Computed values

Compound  Space group  Case  Theory  Remark  Result
melt-quenched amorphous Al28.57Mg14.29O57.14  -  B in an interstitial position (B_{i})  HSE06  this method missed its lab check; a learned potential made the glass  standard deviation of the vertical +2 → +3 trap level above the valence band edge, taken over sites 0.50 eV; standard deviation of the vertical +1 → +2 trap level above the valence band edge, taken over sites 0.50 eV
Br1 Cl3 Pd1  P1, triclinic  -  r2SCAN+rVV10  -  formation energy relative to the convex hull 47 meV atom⁻¹; E_coh 2.45 eV atom⁻¹; density ρ 3.90 g cm⁻³
Ge2 Mn1 Pd3  Pnma, orthorhombic  -  r2SCAN  -  Mn atomic magnetic moment μ(Mn) 3.97 μ_B
Ga8 Rh3 Y3  Immm, orthorhombic  -  r2SCAN  -  Δa/a (%) per 1% ΔV/V 0.29; axial strain ε_b (%) at a volume strain of 1% 0.38; percent c-axis strain at 1% volumetric strain 0.33
palladium substitution for nickel at the NiSi2(110)/Si(110) interface  -  impurity sheet density 1.59×10¹⁴ cm⁻²  HSE06  another sort of site lies lower; an idealized interface; the same calculation in r2SCAN failed its lab check  energy of segregation to the interface from within NiSi2 -0.28 eV; Schottky barrier height change for electrons relative to the clean interface 0.02 eV
C4H6N6O3  C2/c  -  r2SCAN+rVV10  -  band gap pressure coefficient 20.0 meV/GPa; theoretical ∂E_g/∂(ln V) -0.30 eV; theoretical direct-gap volume deformation potential a_V -0.28 eV; bulk modulus −V(∂P/∂V) 14.9 GPa
Mn2HfTiO6  R3  -  r2SCAN+U  -  elastic modulus c11 321 GPa; elastic modulus c12 150 GPa; elastic modulus c13 124 GPa; elastic modulus c33 255 GPa; elastic modulus c44 80.6 GPa; elastic modulus c14 3.8 GPa
Ir2 S3  R-3c, rhombohedral  -  r2SCAN shifted to the HSE06 gap  -  theoretical blueshift of the absorption onset from the bandgap 0.17 eV; absorption threshold for vertical transitions at α = 10 μm⁻¹ 2.37 eV; linear absorption coefficient (direct transitions, 589 nm) 0.00 per μm; maximum theoretical PV efficiency for a 0.5-micrometer-thick absorber (direct absorption only) 16.8 %